Simulation summary

filled skutterudite CaOs4Sb12 (No. 204), (110) facet
functional: DFT-r2SCAN
surface energy: 1.02 J/m²

Be2Ga2Al4O11 (No. 15), (100) facet
functional: DFT-PBEsol
surface energy: 1.48 J/m²